Simulation summary

PBEsol predicts that LiLuO2 in No. 141 has a density of 7.566 g/cm³, a mean distance to the nearest neighbour of 2.189 Å, a lattice constant a of 4.353 Å, a lattice constant c of 9.911 Å and a mean distance from the Lu site to its 6 nearest neighbours of 2.206 Å. Experiment gives it a = 4.37, c = 9.995 Å (α-RELiO2 (α-FeLiO2 type)).
r²SCAN gives Mn3RhPt4 in No. 65 a self-consistent anisotropy field in r2SCAN of 7.9 T, a self-consistent magnetic hardness κ in r2SCAN of 2.94, a self-consistent bound on the energy product in r2SCAN of 42 kJ/m³ and a magnetisation μ0M in r2SCAN of 0.46 T.
at 0 K, r2SCAN+rVV10 gives NaAsTe2 in No. 4 a largest clamped Pockels coefficient r of 17.68 pm/V, a largest clamped n³r of 788.1 pm/V and a clamped n³r over the permittivity along the field in the best direction of 54.73 pm/V.
r2SCAN predicts that CuInS2 with Na impurities at 10^19.3 cm⁻³, obtained under growth conditions of T = 925 °C, anion share 1 and Cu share 1 has a log10 of the holes per cm³ of 21.01, a log10 of the compensating charge per cm³ of 17.8 and a supersaturation of 0.0375 eV.
r²SCAN gives NaSb(PO4)2 in No. 12 a highest vibration at Γ, without the longitudinal shift of 1307 cm⁻¹, a strongest Raman line between 120 and 400 cm⁻¹ of 373 cm⁻¹, a scattering efficiency of the strongest Raman line between 120 and 400 cm⁻¹ of 195.7 10⁻⁹ per cm and steradian, a scattering efficiency of all the Raman lines between 120 and 400 cm⁻¹, longitudinal ones aside of 260.0 10⁻⁹ per cm and steradian and a share of the strongest Raman line between 120 and 400 cm⁻¹ in the spectrum's area of 37 %.
r2SCAN+rVV10 predicts that AlSbCl6 in No. 173 (remark: with a line 86% as strong at 134 cm⁻¹) has a strongest Raman line between 120 and 400 cm⁻¹ of 366 cm⁻¹.
r²SCAN gives MgZnTcO4 in No. 44 a largest atomic moment of 1.32 μB, a magnetisation of 0.00 T and a lead of parallel spins over the best other order of -123.6 meV per magnetic atom.
HSE06 gives Ac2ZnO4 in No. 139 a volume of 14.8 Å³/atom.
r²SCAN predicts that Rb2PbF6 in P-3m1 has a static permittivity of 7.1.
PBEsol+DMFT at 600 K with a fixed double counting predicts that YFe4As2 in No. 58 (double counting: fixed, kelvin: 600) has a magnetic ions' share of the states at the poorer edge of the gap by DMFT, taken as 0 if there is no gap or a wide band sets it of 0.0 % and a mean lasting moment of the Fe atoms by DMFT of 1.7 μB.
r²SCAN predicts that CaIr2In7 in No. 139 has a density of 8.95 g/cm³, an energy above competing phases of 33 meV/atom, a cohesive energy of 3.67 eV/atom and a states at Fermi level of 0.54 per eV per atom.
rev-vdW-DF2 gives Ge2As in No. 166 a net moment of 0.00 μB/atom.
MACE-MPA-0 (machine-learned potential) predicts that InI in No. 194 (fixed LaI cell) has an elastic constant C44 of 18.91 GPa, a Poisson's ratio (Hill average) of 0.318, a longitudinal speed of sound in a polycrystal of 2.584 km/s, a transverse speed of sound in a polycrystal of 1.335 km/s and an elastic Debye temperature of 138.2 K.
HSE06 gives δ-TaN in Fm-3m an energy of formation of -0.90 eV/atom. In experiments on TaN (phase not stated), the formation enthalpy is -58.2 kcal/mol (298 K).
r²SCAN gives Nb3Re in No. 225 a resistivity at 300 K of a square wire 8 nm wide in r2SCAN of 15.9 μΩ cm.
WC gives c-BN (under biaxial strain of -1% in the (111) plane) a mean electron mass of 0.38 m_e.